Simulation summary

Compound & Symmetry & Method & Result \\
\hline
MgZn$_{3}$O$_{4}$ & #25 & rigid-ion Morse (force field) & cell volume V 94.15 Å³; number of formula units Z 1 \\
Ba3SiO & Imma & r²SCAN & cell volume V (20 atoms) 617.3 Å³; volume per atom 30.86 Å³ \\
TiNi$_{2}$Pt$_{9}$ & #123 & r²SCAN & cell volume V 174.5 Å³; number of atoms in the cell 12 \\
Co$_{2}$Pt$_{4}$AuPd & #99 & PET-OMat-S (machine-learned potential) & cell volume V (Z = 1) 118.2 Å³ \\
CsCl-type HfRu & - & PET-OMat (a learned potential that was trained on PBE), at its own relaxed structure and not DFT's & cell volume V (Z = 1) 34.08 Å³ \\
AcZn$_{2}$VN$_{4}$ & #121 & r²SCAN & cell volume V (Z = 2) 211.9 Å³ \\
Fe$_{2}$CoRhAl$_{4}$ & #166 & GGA-PBEsol & cell volume V (hexagonal axes, 24 atoms) 284.2 Å³; volume per atom 11.84 Å³ \\
AgCu$_{2}$Sn$_{4}$ & #166 & GGA-PBEsol & cell volume V (hexagonal axes) 438.6 Å³; number of atoms in the cell 21 \\
YMgInAl & #47 & r²SCAN & cell volume V 89.44 Å³; number of atoms in the cell 4 \\
NaYTl$_{2}$Cl$_{6}$ & #148 & HSE & cell volume V (hexagonal axes) 909.2 Å³; number of atoms in the cell 30 \\
TiCo2Be & Fm-3m & PET-OMat-S (machine-learned potential) & cell volume V (16 atoms) 174.1 Å³; volume per atom 10.88 Å³ \\
PrFe2SiC & Cmcm & GGA-PBE & cell volume V 283.8 Å³; number of formula units Z 4 \\
LaPdZn$_{2}$Si & #44 & TM & cell volume V 183.4 Å³; number of atoms in the cell 10 \\
Ba$_{2}$ZnCuP$_{2}$ & #187 & HSE & cell volume V (6 atoms) 145.1 Å³ \\
C$_{4}$H$_{8}$Cl$_{2}$N$_{8}$Zn & #14 & rVV10 & cell volume V 1066 Å³; number of atoms in the cell 92 \\
ZrWB$_{4}$ & #71 & r²SCAN & cell volume V 112.7 Å³; number of atoms in the cell 12 \\